Calculated properties

According to rVV10, ZrSnS2TeSe in Pc (2 + 2 superlattice) has a N(E) within ~0.4 eV of EF of 0.248 states/eV per atom.
According to OFR2, PbCd₃SSe₃ in Pmm2, #25 has a me* of 0.45 m_0.
At the r2SCAN + spin-orbit coupling level, C₁₁H₇O₃Re in P1̄, #2 shows a valence-band spin-splitting energy of 0.00 meV, a valence-band spin-splitting coefficient α of 0.00 eV Å, a CB spin splitting of 0.00 meV and a conduction band spin splitting parameter αc of 0.00 eV Å.
According to DFT (r2SCAN), Li₄RhZrO₆ in C2, #5 has a hole effective mass along the b axis of 3.5 m_0, a m* of holes at 8° from the a-axis of 4.6 m_0 and a mh* (8° from c*) of 9.0 m_0.
At the DFT (r2SCAN) level, monoclinic YbNbO₄ (at 600 K) shows a median mean free path of heat-carrying phonons of 8.6 nm, a median speed of heat-carrying phonons of 2.8 km s⁻¹ and a median lifetime of heat-carrying phonons of 2.7 ps.
At the HSE06 + spin-orbit coupling level, AuInS in P21/c shows a Seebeck coefficient S (undoped, DOS scattering, 900 K) of -271 μV/K.
According to DFT-PBEsol, Hf₄SiC₂P in P6̄m2, #187 (remark: without LO-TO splitting) has a maximum zone-center phonon frequency (no LO-TO splitting) of 560 cm-1.
At the hybrid DFT (HSE06) level, the RbScO₂ (110) surface in I4̄2d, #122 (6.3 Å film) shows a theoretical minimum vertical band gap of 3.816 eV.
At the DFT (r2SCAN) level, Fe₂PdPt₈ in C2/m, #12 shows a Fe–Pt nearest-neighbor distance of 2.64 Å and a Pd–Pt nearest-neighbor distance of 2.75 Å.
According to r2SCAN+rVV10, ordered Ba₃Sb₁.₅P₀.₅ in P2₁/c, #14 has a K0 of 26 GPa.
At the r2SCAN+rVV10 level, TcGa₂Ge in Cmce, #64 shows a formation energy from the elements of -0.02 eV per atom.
According to DFT (r2SCAN), KAl(CO₃)₂ in R3̄, #148 (remark: without LO-TO splitting) has a maximum zone-center phonon frequency (no LO-TO splitting) of 1452 cm-1.
At the r2SCAN shifted to the HSE06 gap level, Ba2IrO4 in P4/mmm shows a theoretical offset of the absorption onset above the band gap of 0.05 eV, an E_onset (direct absorption, α = 10/μm) of 2.90 eV, a coefficient of direct absorption for 589 nm light of 0.00 per μm and a theoretical maximum power conversion efficiency of a 0.5 μm thick solar cell from direct absorption of 9.7 %.
At the PBEsol+D3 level, CsRbKP in F4̄3m, #216 shows a frequency of the lowest Γ-point optical mode (negative values denote imaginary frequencies) of 72.02 cm-1.
According to hybrid DFT (HSE06), Ba₄Ir₃O₁₀ in Cmce, #64 has a theoretical min. direct gap of 0.74 eV.
According to MACE-MPA-0 (machine-learned potential), ordered Sr₀.₂₅Ca₀.₇₅O in Pm3̄m, #221 has a formation energy from the elements of -3.00 eV per atom.